DFT results

LaCsTe2 (R-3m) by r²SCAN+rVV10 => ΔHf -1.76 eV atom⁻¹
IrRhHf (P63/mmc) by r²SCAN => ΔHf -0.84 eV atom⁻¹
AuMgBa2 (P3m1) by SG4 (remark: doubtful: it includes the strain energy of another functional's geometry) => ΔHf -0.27 eV atom⁻¹
SrYGe3 (Cmcm) by r²SCAN => ΔHf -0.69 eV atom⁻¹